Calculated properties

* CoF₃ (cobalt trifluoride) (space group I4/mcm): r2SCAN+U theoretical band gap 2.5 eV